Cu3Co (Pmm2) by GGA-PBE (remark: another spin order may be lower) → net magnetic moment 1.47 μB/formula unit
perovskite YTiO3 (Pnma) by B3LYP → total magnetic moment 1.0 μB per formula unit